## niobium(III) bromide (No. 193)
r²SCAN+rVV10 results
maximum magnetic moment on an individual atom: 1.00 Bohr magnetons
magnetisation μ0M: 0.00 T

## ytterbium vanadate (No. 216)
DFT-LDA results
maximum magnetic moment on an individual atom: 0.79 Bohr magnetons
magnetisation μ0M: 0.07 T
absolute spin polarisation at the Fermi level: 100 %
min(E_non-FM) − EFM: 23 meV per magnetic atom

## MnPt(CN)2 (No. 63)
r²SCAN results
maximum magnetic moment on an individual atom: 4.02 Bohr magnetons
magnetisation μ0M: 0.00 T
absolute spin polarisation at the Fermi level: 0.0 %
min(E_non-FM) − EFM: -64 meV per magnetic atom

## RePd7 (No. 225)
r²SCAN results
maximum magnetic moment on an individual atom: 1.28 Bohr magnetons
magnetisation μ0M: 0.21 T
absolute spin polarisation at the Fermi level: 7 %
min(E_non-FM) − EFM: 92 meV per magnetic atom

## MnCoPtSi (No. 216)
r²SCAN results
maximum magnetic moment on an individual atom: 3.79 Bohr magnetons
magnetisation μ0M: 1.34 T
absolute spin polarisation at the Fermi level: 99 %
min(E_non-FM) − EFM: 59 meV per magnetic atom

## Li4YbAs2 (R-3m)
r²SCAN results
remark: the magnetic order is undecided
maximum magnetic moment on an individual atom: 0.08 Bohr magnetons
magnetisation μ0M: 0.01 T
absolute spin polarisation at the Fermi level: 77 %
min(E_non-FM) − EFM: 1 meV per magnetic atom

## Eu2ZnH4Br2 (C2)
r²SCAN results
remark: the magnetic order is undecided
maximum magnetic moment on an individual atom: 6.73 Bohr magnetons
magnetisation μ0M: 0.89 T
min(E_non-FM) − EFM: 0.0 meV per magnetic atom

## d-type potassium trifluorocuprate(II)
GGA-PBE results
maximum magnetic moment on an individual atom: 0.60 Bohr magnetons
magnetisation μ0M: 0.00 T
min(E_non-FM) − EFM: -65 meV per magnetic atom
lab value: ordered moment = 0.46 μB (tetragonal polytype, P4/mbm, for Cu)

## Cs2NaMoF6 (No. 225)
r²SCAN results
maximum magnetic moment on an individual atom: 1.72 Bohr magnetons
magnetisation μ0M: 0.00 T
min(E_non-FM) − EFM: 0.0 meV per magnetic atom

## RuTcCl6 (No. 162)
r²SCAN+rVV10 results
maximum magnetic moment on an individual atom: 1.78 Bohr magnetons
magnetisation μ0M: 0.00 T
min(E_non-FM) − EFM: -120.6 meV per magnetic atom

## CaFeN (P42/mmc)
r²SCAN results
maximum magnetic moment on an individual atom: 2.24 Bohr magnetons
magnetisation μ0M: 0.00 T
absolute spin polarisation at the Fermi level: 0.0 %
min(E_non-FM) − EFM: -386.9 meV per magnetic atom

## MnFe6InH2 (Fm-3m)
r²SCAN results
maximum magnetic moment on an individual atom: 4.16 Bohr magnetons
magnetisation μ0M: 1.09 T
absolute spin polarisation at the Fermi level: 22 %
min(E_non-FM) − EFM: -4 meV per magnetic atom